- Sc5In2N7 (C2/m), C2/m order with 33% unlike pairs: HSEsol calculated direct gap E_g,dir 1.905 eV
- Li₂PtH₆ (Fm3̄m), Li interstitial: HSE06 hybrid DFT transition level ε(+/0) measured from the VBM 3.86 eV, transition level ε(+/0) measured down from the CBM 0.03 eV
- 64.8SiO₂·23.5MgO·11.7P₂O₅ glass: r2SCAN meta-GGA (remark: a learned potential made the glass) static relative permittivity ε_r 4.858
- amorphous Hf88Zr12 oxide: r²SCAN+rVV10 (remark: a learned potential made the glass) harmonic specific heat at 100 K 0.118 kJ/(kg K), harmonic specific heat at 150 K 0.177 kJ/(kg K), harmonic specific heat at 200 K 0.224 kJ/(kg K), harmonic specific heat at 250 K 0.258 kJ/(kg K), harmonic specific heat at 300 K 0.284 kJ/(kg K), harmonic specific heat at 400 K 0.316 kJ/(kg K)